Simulation summary

| compound | space group | theory | result |
|---|---|---|---|
| H₂CdSiO₄ | Pm | MACE-MPA-0 (machine-learned potential) | cell volume V 68.94 Å³; number of atoms in the cell 8 |
| Li3Mg2NbO6 | Fddd | HSE06 | cell volume V 897.6 Å³; number of atoms in the cell 96 |
| rock-salt titanium nitride | Fm3̄m | optPBE-vdW | cell volume V (Z = 4) 77.36 Å³ |
| PbLi₂GeS₄ | P4̄2₁m | PET-OMat-S (machine-learned potential) | cell volume V 363.0 Å³; number of formula units Z 2 |
| ordered Sc₀.₇₅In₀.₂₅N | I4/mmm | GGA-PBEsol | cell volume V 184.9 Å³; number of atoms in the cell 16; volume per atom 11.56 Å³ |
| Rh₄SbTe₇ | R3 | r²SCAN | cell volume V (hexagonal axes, Z = 3) 819.0 Å³ |
| KIn2GaI4 | P2/m | PET-OMat-S (machine-learned potential) | cell volume V 342.2 Å³; number of formula units Z 1 |
| PdCoGeSi | P4mm | LAK | cell volume V (Z = 1) 55.16 Å³ |
| lead hexaferrite (PbFe₁₂O₁₉) | - | r²SCAN | cell volume V (64 atoms) 684.8 Å³ |
| YKS₂ | R3̄m | WC | cell volume V (hexagonal axes) 302.3 Å³; number of formula units Z 3 |
| ordered Cu₂Al₀.₅Ga₀.₅ | Pmmm | HSE06 | cell volume V (6 atoms) 76.73 Å³ |
| SnGe₄Si₅ | I4̄ | r²SCAN | cell volume V 445.8 Å³; number of formula units Z 2; volume per atom 22.29 Å³ |